First-principles data

[PBEsol+DMFT] CoAgCu3 (space group R3m): Sommerfeld coefficient γ = 55.50 mJ/(mol K²)
[PBEsol+DMFT] orthorhombic Y₂Co₃RuP₄ (space group No. 21): Sommerfeld coefficient γ = 28.02 mJ/(mol K²)
[PBEsol+DMFT] rhombohedral Co₂Se₃ (space group No. 148): Sommerfeld coefficient γ = 13.445 mJ/(mol K²)
[PBEsol+DMFT] tetragonal Sc₂MnAuC (space group No. 123) (remark: not the ground state): Sommerfeld coefficient γ = 49.160 mJ/(mol K²)
[PBEsol+DMFT] rhombohedral MgCo₂BiO₆ (space group No. 146), -2% isotropic strain within the (0001) plane: Sommerfeld coefficient γ = 13.51 mJ/(mol K²)
[PBEsol+DMFT] orthorhombic Rh₃Pt₄ (space group No. 69): Sommerfeld coefficient γ = 35.175 mJ/(mol K²)
[PBEsol+DMFT] tetragonal CoAu₇ (space group No. 139), constrained to the CoPd₇ lattice: Sommerfeld coefficient γ = 71.496 mJ/(mol K²)
[PBEsol+DMFT] hexagonal NbB₂: Sommerfeld coefficient γ = 2.712 mJ/(mol K²) [measured: Sommerfeld coefficient = 2.331 mJ/(mol K²)]
[PBEsol+DMFT] tetragonal TiCoPtAl (space group No. 93): Sommerfeld coefficient γ = 13.268 mJ/(mol K²)
[PBEsol+DMFT] orthorhombic MgTiAu₄(010) (space group No. 65), film thickness 8.6 Å: Sommerfeld coefficient γ = 14.448 mJ/(mol K²)
[PBEsol+DMFT] rhombohedral Co₂Al₃(10-11) (space group No. 166), film thickness 9.4 Å: Sommerfeld coefficient γ = 30.245 mJ/(mol K²)
[PBEsol+DMFT] ScCoGe, (10-10)-oriented film, approximately 11 Å thick, indexed in the ordered unit cell, with Y on the outermost Sc sites: Sommerfeld coefficient γ = 7.920 mJ/(mol K²)
[PBEsol+DMFT] tetragonal PdAuSn(110) (space group No. 107), film thickness 10.0 Å: Sommerfeld coefficient γ = 1.845 mJ/(mol K²)
[PBEsol+DMFT] tetragonal V₃Ta₂NbC₆ (space group No. 99): Sommerfeld coefficient γ = 14.84 mJ/(mol K²)
[PBEsol+DMFT] monoclinic Mn₃FeAl₂B₄ (space group No. 8): Sommerfeld coefficient γ = 60.45 mJ/(mol K²)
[PBEsol+DMFT] epsilon-Co₃N: Sommerfeld coefficient γ = 41.64 mJ/(mol K²)
[PBEsol+DMFT] orthorhombic CrCo (space group No. 62), under 20 GPa: Sommerfeld coefficient γ = 5.826 mJ/(mol K²)
[PBEsol+DMFT] tetragonal Ba₂MoO₄(001) (space group No. 139), film thickness 6.7 Å: Sommerfeld coefficient γ = 18.431 mJ/(mol K²)
[PBEsol+DMFT] orthorhombic CoGaS (space group No. 31): Sommerfeld coefficient γ = 4.353 mJ/(mol K²)
[PBEsol+DMFT] VPt2Se4Te2 (space group C2/m): Sommerfeld coefficient γ = 65.943 mJ/(mol K²)
[PBEsol+DMFT] NiCu2 (space group Cmcm): Sommerfeld coefficient γ = 4.716 mJ/(mol K²)
[PBEsol+DMFT] PrNi5 (space group P6/mmm), +1.6% biaxial strain in the (0001) plane: Sommerfeld coefficient γ = 37.662 mJ/(mol K²) [measured: unstrained PrNi5 (hexagonal, P6/mmm): Sommerfeld coefficient = 40.02 mJ/(mol K²)]
[PBEsol+DMFT] T′-phase La₂CuO₄, applied [001]–[110] shear of +1.8%: Sommerfeld coefficient γ = 2.702 mJ/(mol K²)
[PBEsol+DMFT] monoclinic Pd₇Cu₂ (space group No. 12): Sommerfeld coefficient γ = 31.734 mJ/(mol K²)